We ran r2SCAN+rVV10 on Tl3Ac2NpS6 (C2/m) and found that its density of states effective mass for electrons is 1.8 m_e, its effective density of states at the conduction band edge at 300 K is 6.2e+19 cm^-3, its separation between the lowest conduction band and the next one of the same spin is 0.08 eV, its hole effective mass mh* is 20 m_e, its valence band DOS mass is 9.4 m_e and its NV (300 K) is 7.2e+20 cm^-3.

We ran r2SCAN+rVV10 on Rb7O2I3 (Cmmm) and found that its formation energy relative to the convex hull is 9 meV atom⁻¹, its cohesive energy of the solid is 2.77 eV atom⁻¹, its mass per unit volume is 3.98 g/cm3 and its formation enthalpy with spin-orbit coupling is -1.439 eV atom⁻¹.

When a native O interstitial in amorphous indium-oxygen (40 at.% In and 60 at.% O) (mean of the individual site values) is calculated with hybrid DFT (HSE06) (remark: this method missed its lab check; a learned potential made the glass; often inside a band), the E_vert(+1→0) referenced to the valence band maximum is 2.59 eV and the vertical CTL (+1 → 0) depth from the CBM is -0.47 eV.

We ran DFT (r2SCAN) on PbTiO3 (P2_1/m) and found that its density of states effective mass for electrons is 2.9 m_e, its effective density of states at the conduction band edge at 300 K is 1.3e+20 cm^-3, its energy separation between the two lowest conduction bands is 0.00 eV, its hole effective mass mh* is 2.5 m_e, its valence band DOS mass is 2.8 m_e and its NV (300 K) is 1.2e+20 cm^-3.

We ran DFT (r2SCAN) on Ta2Ni2Ga (Cmmm) and found that its elastic modulus c44 is 45.5 GPa, its elastic modulus c55 is 67.3 GPa and its elastic modulus c66 is 116 GPa.

When the GdSb(100)/Cu(111) interface, fit 2 is calculated with r2SCAN+rVV10, the interfacial work of separation is 1.90 J m⁻², the minimum atom–atom distance between film and substrate is 2.61 Å and the interfacial contact potential is -0.806 eV.

We ran DFT (r2SCAN) on Hf8Ni21 (P-1) and found that its Ni–Ni nearest-neighbor distance is 2.35 Å and its shortest Hf–Ni distance is 2.56 Å.

We ran r2SCAN + SOC on K2U2O7 (P21/c) and found that its σ/τ at zero doping and T = 900 K is 0.00055 ×10¹⁸ per Ω m s.

When the (001) surface of Co2Al3 (I4/mmm) (14.1 Å film) is calculated with DFT (r2SCAN), the total magnetic moment per atom is 0.26 Bohr magnetons per atom.

We ran r2SCAN with HSE06 band edges on Tm at the Au position in AuOF (R-3) (in equilibrium with the host's decomposition products) and found that its formation energy at the VBM for charge state +2 is 2.90 eV, its formation energy at the VBM for charge state +1 is 2.32 eV and its formation energy at the VBM for charge state 0 is 3.16 eV.

We ran DFT (r2SCAN) on CaPd3Sn2 (P6/mmm) and found that its Pd NQCC (absolute value) is 55.4 MHz, its position of the highest-frequency peak in the palladium NQR spectrum is 15.4 MHz, its Vzz at the Sn nucleus is -16.7 ×10²¹ V/m² and its electric field gradient asymmetry η at the tin nucleus is 0.00.

When Fr3OI (P63/mmc) is calculated with r2SCAN+rVV10, the mh (∥ ab) is 8.6 m_e and the hole mass parallel to the c-axis is 12 m_e.